DFT results

formula & symmetry & theory & result \\
\hline
CoSiF6 & R-3 & r2SCAN+U & cell volume V (hexagonal axes, Z = 3) 267.4 Å³ \\
CaS$_3$ & Aea2 & DFT (PBEsol) & unit-cell volume (Z = 4) 340.3 Å³; volume per atom 21.27 Å³ \\
GeOSe & Cc & DFT (r2SCAN) & unit-cell volume 268.4 Å³; number of formula units Z 4 \\
CdTe & - & DFT (PBE) & volume of the conventional unit cell (8 atoms) 289.9 Å³ \\
Mg$_2$Fe$_3$Al & R-3m & PET-OMat-S (machine-learned potential) & conventional cell volume (hexagonal axes) 263.9 Å³; number of formula units Z 3; volume per atom 14.66 Å³ \\
RbSbClF$_3$ & P-1 & DFT (r2SCAN) & volume of the conventional unit cell 258.7 Å³; number of formula units Z 2 \\
Ge4SeS7 & Cc & optB86b-vdW & volume of the unit cell 1211 Å³; number of formula units Z 4 \\
TlAgTiBr6 & P312 & r2SCAN+rVV10 & cell volume V (Z = 1) 284.9 Å³ \\
ordered AcTe$_{0.5}$Se$_{0.5}$ & P6$_3$/mmc & r2SCAN+rVV10 & volume of the unit cell (8 atoms) 274.9 Å³ \\
BaSrMg$_2$Si$_2$ & P4mm & DFT (PBEsol) & cell volume 157.8 Å³; number of atoms in the cell 6 \\
FeRu & P4/mmm & DFT (PBEsol) & unit cell volume (Z = 1) 23.41 Å³ \\
HgZn$_2$SSe$_2$ & P3m1 & Hartree-Fock & cell volume V 154.6 Å³; number of atoms in the cell 6 \\
MgCN$_2$ & P6$_3$/mmc & DFT (r2SCAN) & unit cell volume 86.39 Å³; number of formula units Z 2 \\
LaAlO$_3$ & P3m1 & SevenNet-0 (machine-learned potential) & volume of the unit cell (Z = 1) 70.60 Å³ \\
Heusler Ag$_2$CeIn & - & DFT (r2SCAN) & unit-cell volume 363.4 Å³; number of atoms in the cell 16; volume per atom 22.71 Å³ \\
TlSrInO$_4$ & P2$_1$/m & DFT (r2SCAN) & volume of the unit cell 389.2 Å³; number of atoms in the cell 28 \\
BeCd$_4$SSe$_4$ & Imm2 & PET-OMAD-S (machine-learned potential) & cell volume V 497.5 Å³; number of formula units Z 2 \\
CsPt$_2$Ge$_2$ & Imma & DFT (r2SCAN) & unit cell volume (Z = 8) 1046 Å³ \\
MoSi2-type Au$_2$Al & - & SevenNet-l3i5 (machine-learned potential) & unit cell volume 101.5 Å³; number of atoms in the cell 6; volume per atom 16.91 Å³ \\
BeCu2Cl4 & I-42m & GFN1-xTB (tight binding) & volume of the unit cell (14 atoms) 300.4 Å³; volume per atom 21.46 Å³ \\
Au3InBi & P3m1 & PET-OMat-S (machine-learned potential) & cell volume V (Z = 1) 119.2 Å³; volume per atom 23.85 Å³ \\
ZrSiC2 & P3m1 & PW91 & unit cell volume (8 atoms) 107.3 Å³ \\
MgBe2As2 & P-3m1 & DFT (r2SCAN) & unit-cell volume (5 atoms) 79.45 Å³ \\
WPd$_4$Au & Pmmm & SevenNet-0 (machine-learned potential) & volume of the conventional unit cell 94.81 Å³; number of formula units Z 1 \\